First-principles data

[r2SCAN+U] NpPu2F11 [Ibam]: unit-cell volume (56 atoms) = 975.5 Å³
[HSE] NaBiNiTeO6 [R3]: unit-cell volume (hexagonal axes) = 362.4 Å³, number of formula units Z = 3
[GGA-PBEsol] Cu₂RuFeO₈ [I4̄]: unit cell volume (Z = 2) = 273.7 Å³
[PBE+D3(BJ)] AlBNP [R3m]: unit cell volume (hexagonal axes, Z = 3) = 136.5 Å³
[r2SCAN+rVV10] Ir₂Mg₂Ba [P4/nmm]: conventional cell volume (Z = 2) = 206.4 Å³
[GGA-PBEsol] AlScO₃ [Pm3̄m]: volume of the conventional unit cell = 47.10 Å³, number of formula units Z = 1
[GGA-PBEsol] Au₂VZr₅ [P4̄m2] (remark: not the ground state): unit cell volume = 153.5 Å³, number of formula units Z = 1, volume per atom = 19.19 Å³
[r2SCAN+D3(BJ)] HfS₂ [R3̄m]: cell volume (hexagonal axes) = 204.0 Å³, number of atoms in the cell = 9
[r²SCAN] TiMn₂O₇ [C222₁]: conventional cell volume = 447.6 Å³, number of formula units Z = 4, volume per atom = 11.19 Å³
[GGA-PBEsol] Rb₂SeCl₄Br₂ [I4/mmm]: unit cell volume (18 atoms) = 524.4 Å³
[r²SCAN] BiAgS₂ [R3̄m]: unit cell volume (hexagonal axes, 12 atoms) = 267.5 Å³
[PET-OMAD-S (machine-learned potential)] Bi₃Cs₄SbN₄ [Cm]: unit-cell volume (24 atoms) = 896.4 Å³